Simulation summary

Crystal & Space group & Functional & Result \\
\hline
Ca2F6Mg & P-3m1, trigonal & PBE & unit cell volume 115.0 Å³; number of atoms in the cell 9 \\
Ag3GaSr & I4mm, tetragonal & r2SCAN+SOC & unit cell volume (10 atoms) 226.6 Å³; volume per atom 22.66 Å³ \\